First-principles data

Compound  Method  Unit-cell volume (Z = 4) [Å³]
FeB-type YCu  MACE-MPA-0 (machine-learned potential)  175.6